* Zr$_{10}$Cu$_4$InGa (Cmmm): PET-MAD-S 1.6 (machine-learned potential) (remark: doubtful: it relaxed to a cell whose proportions differ from the given one's by over 8%) volume 19.2 Å³ per atom
* Sr$_3$ZnPdO$_6$ (R$\bar{3}$c), O interstitial: HSE06 transition level above valence band (+1/0) 0.62 eV, transition level below conduction band (+1/0) 3.20 eV, transition level above valence band (0/-2) 2.72 eV, transition level below conduction band (0/-2) 1.11 eV
* Ce2N2Se (P-3m1), (11-20) surface, 3.9 Å film: TASK surface electron affinity 2.67 eV
* Ga2CrS4 (P-1), at 300 K: r2SCAN+rVV10 median free path (heat carriers) 37 nm, median speed (heat carriers) 2.5 km/s, median lifetime (heat carriers) 14 ps
* W$_7$Mo$_5$ (C2/m): EAM (force field) volume 15.9 Å³ per atom
* SrCa3Te4 (Cmmm), interstitial Te: r2SCAN+rVV10 with HSE06 band edges transition level above valence band (+1/0) 0.23 eV, transition level below conduction band (+1/0) 2.08 eV
* GeSiC$_2$ (R3m), -1% uniaxial strain along [0001]: r2SCAN (remark: without LO-TO splitting) top optical phonon 918 cm⁻¹
* BaHfS3 (Pnma), elements: metals: r2SCAN+rVV10 energy of the cheapest swap of two unlike atoms 4.32 eV
* orthorhombic Ca2Si (Pnma): r2SCAN mean electron mass 0.30 electron masses
* CdZn$_2$Se$_3$ (Cc), hole carriers: r2SCAN with spin–orbit coupling Seebeck coefficient at 600 K (doping 1e+18 per cm³) 608 μV/K, Seebeck coefficient at 600 K (doping 1e+19 per cm³) 411 μV/K, Seebeck coefficient at 600 K (doping 1e+20 per cm³) 224 μV/K, Seebeck coefficient at 600 K (doping 1e+21 per cm³) 92 μV/K
* HfTaGa$_6$ (P4/mmm): r2SCAN states at the Fermi level 0.15 per eV per atom
* MgZr$_2$O$_5$(110) surface (Cmcm): r2SCAN surface ionization energy 6.80 eV